DFT results

Formula	Space group	Theory	Result
V4SnSiC2	P-6m2	r²SCAN	band center ε_3p − E_F of occupied Si states -3.68 eV; n(C 2p) per atom summed over filled states 3.3; band center ε_2p − E_F of occupied C states -4.59 eV
SrLaTe2 (strontium lanthanum telluride)	P-3m1	r2SCAN+rVV10	band center ε_5p − E_F of occupied Te states -3.66 eV
Y2GaP (yttrium gallium phosphide)	Cmcm	r²SCAN	band center ε_3p − E_F of occupied P states -2.80 eV
NpAgSb2 (neptunium silver antimonide)	P4/nmm	r²SCAN	band center ε_5s − E_F of occupied Sb states -9.33 eV; n(Sb 5p) per atom summed over filled states 3.5; band center ε_5p − E_F of occupied Sb states -2.73 eV